Computed values

Within DFT-LDA, monoclinic IrAg$_{2}$PbF$_{8}$ (space group P2/m) (remark: doubtful: the smearing may have much effect on the result) is found to have a magnetic moment of 0.00 μB per formula unit.
Within DFT (r2SCAN), orthorhombic Cu$_{2}$SrSiSe$_{4}$ (space group I222) is found to have a magnetic moment of 0.00 μB per formula unit.
Within DFT (r2SCAN), monoclinic TaInO$_{2}$ (space group P2$_{1}$/m) is found to have a magnetic moment of 0.00 μB per formula unit.
orthorhombic Al$_{2}$Ni$_{3}$Ca (space group Cmmm) was studied in DFT (r2SCAN), where its magnetic moment equals 0.00 μB per formula unit.
tetragonal URb$_{2}$CsF$_{7}$ (space group P4/mbm) was studied in DFT (r2SCAN) (remark: the magnetic order is undecided), where its magnetic moment equals 2.00 μB per formula unit.
NiAs-type CrSb was studied in DFT (r2SCAN), where its magnetic moment equals 0.00 μB per formula unit.
Within DFT (r2SCAN), Eu6AsO12 (space group R-3) is found to have a magnetic moment of 35.00 μB per formula unit.
rhombohedral SnRhRbBr$_{6}$ (space group R3) was studied in vdW-DF-cx, where its magnetic moment equals 0.00 μB per formula unit.
Within DFT (r2SCAN), Ti2Ni-type CoHf$_{2}$ is found to have a magnetic moment of 0.00 μB per formula unit.
Within mBEEF, Ag2PrLaO5 (space group Cm) (remark: another spin order may be lower) is found to have a magnetic moment of 1.47 μB per formula unit.
Within r2SCAN+U, Y2AlCrO6 (space group P21/c) is found to have a magnetic moment of 0.00 μB per formula unit.
Within DFT (r2SCAN), rhombohedral ZnGe$_{2}$Se (space group R3m) is found to have a magnetic moment of 0.00 μB per formula unit.
tetragonal Al$_{2}$Re$_{2}$Li (space group I4/mmm) was studied in r2SCAN+rVV10, where its magnetic moment equals 0.00 μB per formula unit.
Within hybrid DFT (HSE06), NdAgSn (space group P63mc) (remark: other calculations of this phase find no net moment) is found to have a magnetic moment of 3.45 μB per formula unit.
Within PBE+U, orthorhombic Pb$_{2}$PdGd (space group Cmcm) is found to have a magnetic moment of 0.01 μB per formula unit.
Within DFT (r2SCAN), BaBiF6 (space group Cmme) is found to have a magnetic moment of 0.00 μB per formula unit.